crystal & space group & case & theory & remark & result \\
\hline
ErSCl & Pmmn, orthorhombic & - & r2SCAN+rVV10 & - & shear modulus 20.0 GPa; elastic modulus 49.7 GPa; lateral contraction ratio ν 0.24; calculated density 5.05 g/cc; B 24.5 GPa; universal anisotropy index A^U 3.3 \\
Si2Se & - & neutral Se-on-Si antisite (next to 2 Se and 2 Si) in a sheet, 24-atom cell & GGA-PBEsol & doubtful & workfunction 4.74 eV \\
La2Ag3Au & Pmm2 & - & r²SCAN & - & Au 5d electron count per atom (filled states) 9.6; barycentre of the filled part of the Au 5d band referenced to the Fermi energy -4.75 eV \\
CsZn₂BO₃Cl₂ & R32, rhombohedral & ε_biax = -1.5% in the (0001) plane, all other strains zero & HSE & - & mean distance to the closest neighbouring atom 1.919 Å; shortest Cs–neighbor distance in the first coordination shell 3.395 Å; maximum distance from Cs to its first-shell neighbors 3.395 Å \\
NbC(100) on a ZrAl₃(001) substrate & - & - & r2SCAN+rVV10 & - & work of interfacial separation 2.18 J/m2; shortest nearest-neighbor distance across the interface 2.12 Å; contact potential difference Φ(NbC) − Φ(ZrAl₃) -0.61 eV \\
CeY₂PuSe₄ & P2/m, monoclinic & - & r²SCAN & - & abs(m_spin) on Ce (SOC) 1.13 Bohr magnetons; abs(m_spin) on Pu (SOC) 5.02 Bohr magnetons; total spin magnetic moment with spin-orbit coupling 6.89 μB per formula unit \\
Ni₅Zn (101̄0) surface & P6̄2m, hexagonal & - & r²SCAN & - & surface energy per unit area 2.16 J/m2 \\
NaCl-type ErBi & - & mobile electrons & HSE & - & Seebeck coefficient S at T = 600 K and doping concentration 1e+18 cm⁻³ -10 uV/K; Seebeck coefficient S at T = 600 K and doping concentration 1e+19 cm⁻³ -10 uV/K; Seebeck coefficient S at T = 600 K and doping concentration 1e+20 cm⁻³ -11 uV/K; Seebeck coefficient S at T = 600 K and doping concentration 1e+21 cm⁻³ -17 uV/K \\
CoPt₅As & P4/mmm, tetragonal & - & r²SCAN & - & N(E_F) including spin-orbit coupling 0.44 per eV per atom \\
ScMgAuAl & F4̄3m, cubic & - & r²SCAN & - & formation energy per atom -0.52 eV per atom \\
YNiCu2Ga4 & R-3m & - & r²SCAN & - & calculated band gap E_g 0.00 eV \\
ScMnRu₂C & P4/mmm, tetragonal & - & r²SCAN & - & ε_2^inter(3 eV) 20; ε_2^inter(5 eV) 8.6 \\